DFT results

chalcopyrite CaGeN2
functional: r2SCANh
unit cell volume (16 atoms): 209.0 Å³

NbTi3Si2Ge2 [Pmmm]
functional: DFT (PBEsol)
cell volume (Z = 1): 121.5 Å³
volume per atom: 15.19 Å³

FeSbP [Pmn21]
functional: SevenNet-l3i5 (machine-learned potential)
unit cell volume (6 atoms): 95.62 Å³
volume per atom: 15.94 Å³

Sc3As2Te [P-3m1]
functional: PET-MAD-S 1.6 (machine-learned potential)
unit cell volume: 132.9 Å³
number of formula units Z: 1

RaAuH2 [I4/mcm]
functional: r2SCAN meta-GGA
volume of the conventional unit cell (Z = 4): 304.6 Å³
volume per atom: 19.04 Å³

HfTiSnS6 [Cm]
functional: PET-OMat-S+D3(BJ) (machine-learned potential)
cell volume V: 376.6 Å³
number of atoms in the cell: 18

KS3 [C2]
functional: MACE-MPA-0+D3(BJ) (machine-learned potential)
unit cell volume: 447.4 Å³
number of formula units Z: 4
volume per atom: 27.96 Å³

magnesium telluride [Pmmn]
functional: r2SCAN+rVV10
unit-cell volume (12 atoms): 420.8 Å³
volume per atom: 35.07 Å³

BaZnAsH [P3m1]
functional: HSE06 hybrid DFT
cell volume (4 atoms): 82.77 Å³
volume per atom: 20.69 Å³

Tb2Rh4Ga3 [Cmce]
functional: r2SCAN meta-GGA
conventional cell volume: 611.3 Å³
number of atoms in the cell: 36

ordered Si0.5Sn0.5 [Cc]
functional: PET-OMAD-S (machine-learned potential)
volume of the unit cell: 634.6 Å³
number of atoms in the cell: 24
volume per atom: 26.44 Å³

CdSnTeO6 [P312]
functional: r2SCAN0
unit cell volume (9 atoms): 114.0 Å³

TiTa3Co8 [P-4m2]
functional: EAM (force field)
unit-cell volume: 156.4 Å³
number of atoms in the cell: 12

Zn3CdO4 [Pm-3m]
functional: DFT (PBE)
volume of the conventional unit cell: 89.45 Å³
number of formula units Z: 1

ordered Na0.5Li0.5LuTe2 [R-3m]
functional: r2SCAN+rVV10
volume of the conventional unit cell (hexagonal axes, 24 atoms): 688.6 Å³
volume per atom: 28.69 Å³

Y2CoRu [Fm-3m]
functional: r2SCAN meta-GGA
unit cell volume (16 atoms): 315.0 Å³

Nb4CrCN4 [R3m]
functional: r2SCAN+rVV10
unit-cell volume (hexagonal axes, Z = 3): 314.5 Å³
volume per atom: 10.48 Å³

IrSi2 [Fm-3m]
functional: DFT (PBEsol)
volume of the conventional unit cell: 182.7 Å³
number of formula units Z: 4
volume per atom: 15.23 Å³

NiFeO2(OH)2 [P1]
functional: r2SCAN+rVV10
unit cell volume (Z = 1): 61.68 Å³
volume per atom: 7.710 Å³

yttrium oxybromide [Cmcm]
functional: r2SCAN+D3
unit cell volume (12 atoms): 261.7 Å³

Tl2BaCr2O8 [R-3m]
functional: r2SCAN meta-GGA
unit-cell volume (hexagonal axes, Z = 3): 637.7 Å³
volume per atom: 16.35 Å³

Be2InSbN4 [Pmn21]
functional: r2SCAN meta-GGA
volume of the conventional unit cell (16 atoms): 177.0 Å³

InAl4N4As [R3m]
functional: r2SCAN meta-GGA
unit cell volume (hexagonal axes): 402.9 Å³
number of atoms in the cell: 30

fcc aluminum
functional: DFT (PBEsol)
unit cell volume: 64.75 Å³
number of atoms in the cell: 4
volume per atom: 16.19 Å³

ordered W0.75Mo0.25S0.5Se1.5 [Pm]
functional: PBE+D3(BJ)
unit cell volume: 231.2 Å³
number of atoms in the cell: 12

TaNb2W3C5 [Cm]
functional: DFT (PBEsol)
cell volume (22 atoms): 252.0 Å³
volume per atom: 11.45 Å³

arsenopyrite-type rhodium diantimonide
functional: DFT (PBEsol)
unit-cell volume (Z = 4): 259.9 Å³

hexagonal bismuth phosphate [P3121]
functional: r2SCAN meta-GGA
volume of the conventional unit cell: 275.0 Å³
number of atoms in the cell: 18

TiHfCN [P3m1]
functional: revTPSS
conventional cell volume (4 atoms): 43.77 Å³
volume per atom: 10.94 Å³

Ca2PI [P-3m1]
functional: PET-OMat-S (machine-learned potential)
unit cell volume: 123.4 Å³
number of formula units Z: 1
volume per atom: 30.86 Å³

LiHoSe2 [R-3m]
functional: PET-OMat-S+D3(BJ) (machine-learned potential)
cell volume (hexagonal axes, Z = 3): 261.4 Å³

ordered In0.125Ga0.625Al0.25As [Cm]
functional: DFT (PBE)
unit cell volume (32 atoms): 780.8 Å³
volume per atom: 24.40 Å³